TeI4 [#2], V_I^{×} (site 4 of 4), 30 atoms per supercell by rVV10 → mean outward shift of the defect site's first shell of neighbours -0.021 Å, largest shift of a host atom 0.186 Å
MgPd5Te [#123], V_Te^{×}, 28 atoms per supercell by r2SCAN → mean outward shift of the defect site's first shell of neighbours -0.101 Å, largest shift of a host atom 0.106 Å
NiAs-type NiPo, V_Po^{×}, 32 atoms per supercell by r2SCAN → mean outward shift of the defect site's first shell of neighbours 0.117 Å, largest shift of a host atom 0.146 Å
ordered Cd0.75Zn0.25S [#9], V_Cd^{×} (site 3 of 3), 32 atoms per supercell by r2SCAN → mean outward shift of the defect site's first shell of neighbours 0.038 Å, largest shift of a host atom 0.279 Å
Y3RuAu2 [P4/mmm], neutral Au-on-Y antisite (8-fold site), 24-atom cell by r2SCAN → mean outward shift of the defect site's first shell of neighbours 0.080 Å, largest shift of a host atom 0.103 Å
Cd5HgSe4Te2 [#8], Cd_Te^{×} (next to 4 Cd), 36 atoms per supercell by HSE06 → mean outward shift of the defect site's first shell of neighbours 0.009 Å, largest shift of a host atom 0.777 Å
Ca2Ir3PdGe4 [#115], V_Ir^{×} (4-fold site), 30 atoms per supercell by r2SCAN → mean outward shift of the defect site's first shell of neighbours -0.012 Å, largest shift of a host atom 0.071 Å
Hf2NbCr2C5 [#160], V_Hf^{×} (site 2 of 2), 40 atoms per supercell by r2SCAN → mean outward shift of the defect site's first shell of neighbours 0.074 Å, largest shift of a host atom 0.083 Å
Nb14WFe [P4/mmm], neutral Nb vacancy (site 4 of 5), 32-atom cell by r2SCAN → mean outward shift of the defect site's first shell of neighbours -0.113 Å, largest shift of a host atom 0.117 Å
Cu3Zn [C2/m], neutral Zn vacancy, 32-atom cell by r2SCAN → mean outward shift of the defect site's first shell of neighbours -0.040 Å, largest shift of a host atom 0.053 Å
Ba2GeTe2F2 [P-4m2], neutral F vacancy (site 1 of 2), 28-atom cell by r2SCAN → mean outward shift of the defect site's first shell of neighbours 0.186 Å, largest shift of a host atom 0.324 Å
MgTi4N5 [#71], V_N^{×} (site 2 of 3), 50 atoms per supercell by r2SCAN → mean outward shift of the defect site's first shell of neighbours 0.078 Å, largest shift of a host atom 0.135 Å